r2SCAN+rVV10 shifted to the HSE06 gap predicts that Br1 Cl5 Sr3 (C2/m) has a refractive index at 589 nm (along b) of 1.63, a refractive index at 589 nm (at 22° from c) of 1.64 and a refractive index at 589 nm (at 44° from a) of 1.66. HSE06 + SOC predicts that hole carriers in Cu1 La3 Se7 Si1 (P6₃) has a Seebeck coefficient at 300 K (doping 1e+18 per cm³) of 499 μV/K, a Seebeck coefficient at 300 K (doping 1e+19 per cm³) of 306 μV/K, a Seebeck coefficient at 300 K (doping 1e+20 per cm³) of 149 μV/K and a Seebeck coefficient at 300 K (doping 1e+21 per cm³) of 36 μV/K.